defect chalcopyrite cadmium gallium selenide / the Wannier-Mott model (on r2SCAN's masses and permittivity) (remark: by the Wannier-Mott model) / calculated excitonic binding energy entering the optical bandgap 0.04 eV